Calculated properties

r²SCAN run on AgBa (Cmcm, No. 63) finished: E_above_hull = 5 meV per atom, E_coh per atom = 2.71 eV per atom, DOS(E_F) = 0.75 per eV per atom, γ_bare = 3.54 mJ/(mol K²), theoretical density = 5.59 g/cc; vs experiment: AgBa (FeB type, Pnma): density = 5.68 g/cm³ (X-ray diffraction)